{"formula": "Hg1 Mg2 Te3", "sg": "Cc", "xc": "G0W0@r²SCAN", "theoretical band gap by G0W0 [eV]": 2.53}
{"formula": "Cd1 Ga1 Sb1 Te1", "sg": "R3m", "xc": "G0W0@r²SCAN", "theoretical band gap by G0W0 [eV]": 0.71}
{"formula": "SnGeTe2", "sg": "Pm", "xc": "G0W0@r²SCAN", "theoretical band gap by G0W0 [eV]": 0.28}
{"formula": "Ba4 O10 Zr3", "sg": "I4/mmm", "xc": "G0W0@r²SCAN", "theoretical band gap by G0W0 [eV]": 5.23}